DFT results

Formula & Space group & Case & Theory & Remark & Result \\
\hline
β-silicon nitride & - & C–Si complex (C$_{N}$–Si$_{N}$) & r2SCAN & the host may rearrange around C_N–Si_N(+2) & transition level (2+/0) above E$_v$ 0.25 eV \\
In$_2$AlP$_3$ & I$\bar{4}$m2, #119 & substitutional Cr impurity at the In site (Cr$_{In}$) & r²SCAN, against HSE06's band edges & - & depth of the donor charge transition level from the CBM 1.58 eV; acceptor ionisation energy (E$_A$ − E$_V$) 1.24 eV; deepest defect energy level (above the VBM or below the CBM, whichever is closer) 0.85 eV \\
SrNb$_2$S$_6$ & C2/m, #12 & - & PBEsol & - & electron band mass 0.82 m_0 \\
Cs$_2$TeOF$_4$ & Cmcm, #63 & free carriers (electrons) & HSE06+SOC & - & S (600 K, doping 1e+18 cm⁻³) -759 uV/K; S (600 K, doping 1e+19 cm⁻³) -560 uV/K; S (600 K, doping 1e+20 cm⁻³) -362 uV/K; S (600 K, doping 1e+21 cm⁻³) -168 uV/K \\
Y$_8$CP$_3$S$_3$ & R$\bar{3}$m, #166 & - & r2SCAN & - & electronic DOS at the Fermi energy 0.36 per eV per atom \\
ordered AlSI$_{0.5}$Cl$_{0.5}$ & Cm, #8 & - & HSE06 & - & computed minimum vertical gap between the valence and conduction bands 2.77 eV; computed fundamental gap including spin–orbit effects 2.70 eV; computed min. direct gap (incl. SOC) 2.71 eV \\
BaIr$_2$Ga$_5$ & Immm, #71 & on the lattice of BaNi2Ga5 & SevenNet-0 (machine-learned potential) & - & B$_0$ 76 GPa \\
V2MoTe5Se & Cm & - & HSE06 & - & computed single-layer band gap 0.60 eV \\